Calculated properties

Pt12ZnSn3 [P4/mmm]; r²SCAN; density of states at the Fermi energy including spin-orbit interaction: 0.37 per eV per atom
LiAcCu2Sb2 [P-3m1]; r²SCAN; density of states at the Fermi energy including spin-orbit interaction: 0.08 per eV per atom